* AgSn in P21/m: DFT (r2SCAN) absorption cross section per unit volume of a small sphere in water from 400 to 700 nm 12 μm²/μm³, absorption cross section per unit volume of a small sphere in water from 700 to 1350 nm 2.9 μm²/μm³
* monolayer WSi2N4 on Al(111): r²SCAN+rVV10 energy per unit area to separate the interface into unrelaxed slabs 0.323 J m⁻², equilibrium interlayer distance deq 3.53 Å, contact work function 4.13 eV, change in E_vac after adding the 2D layer -0.473 eV
* CaBeZn2O4 in I-42m: DFT (PBEsol) Debye temperature ΘD from the average sound velocity 439.5 K
* BaAgSeF in P4/nmm, Ag vacancy (V_Ag), optimal growth conditions for forming the defect: r²SCAN with HSE06 band edges formation energy (EF = Eg/2) -0.18 eV
* BiCdFeO4 in Cmcm: r²SCAN+U average volume per atom 15 Å^3/atom
* Ga2AsP(100) [zincblende (110)] covered by LiF(100), fit 2: r²SCAN+rVV10 work of separation 0.190 J m⁻², d_min (film–substrate) 2.18 Å, interfacial dipole -1.87 eV
* CeCmZr2O7 in Imma: r²SCAN+U hole effective mass along the a axis 27 m_e
* Hf2CSe MAX phase: rSCAN average volume per atom 16 Å^3/atom
* Tl3SeI in P63/mmc: r²SCAN+rVV10 per-atom electron population of the occupied Tl(6s) states 1.8, VBM-referenced center of mass of the occupied Tl 6s partial DOS -4.65 eV, per-atom electron population of the occupied Tl(6p) states 1.1, per-atom electron population of the occupied Se(4p) states 4.5, VBM-referenced center of mass of the occupied Se 4p partial DOS -1.99 eV, per-atom electron population of the occupied I(5p) states 5.3
* strontium hafnium oxide (SrHfO3) in P4/mbm, holes: HSE06 with spin–orbit coupling maximum power factor divided by relaxation time at 300 K 18 ×10¹⁰ W/(m K² s), maximum power factor divided by relaxation time at 600 K 48 ×10¹⁰ W/(m K² s), maximum power factor divided by relaxation time at 900 K 69 ×10¹⁰ W/(m K² s)
* C2H6Mg in P21/c: r²SCAN+D3(BJ) average volume per atom 8 Å^3/atom
* MgAl2Si6O16 in P1: DFT (r2SCAN) calculated band gap 5.5 eV